DFT results

Calculations on GaGe2Br7 (P-1, no. 2) (gap: HSE06, wavelength: 589, thickness: 500) with an independent-particle absorption spectrum (r²SCAN+D4, shifted to HSE06's gap) yield a V-number of 15.6. Calculations on Hf2CO (P-3m1, no. 164) with GGA-PBEsol yield a lowest optical-branch frequency at the BZ center (negative for an imaginary mode) of 131.3 cm⁻¹, a phonon-limited in-plane resistivity ρ_ab at room temperature of 56.05 μΩ cm, a c-axis ρ_e-ph at room temperature of 29.11 μΩ cm, an e-ph coupling constant of 0.504 and an electronic mean free path ℓ at room temperature of 5.894 nm. With LDA, we obtain for Ca3PCl3 (Pm-3m, no. 221) (-1.5% (001) biaxial strain) a strain energy per atom of 4.628 meV per atom and a mean in-plane stress (negative in compression) of -2.088 GPa. Calculations on V4Ni5Sb5 (I-4, no. 82) with r²SCAN+rVV10 yield a largest site-resolved magnetic moment of 1.60 μ_B, a saturation magnetisation μ_0M_s of 0.00 T, an absolute spin polarisation at the Fermi level of 0.0 % and a magnetic energy difference ΔE = E_other − E_FM (lowest-energy other order) of -8 meV per magnetic atom.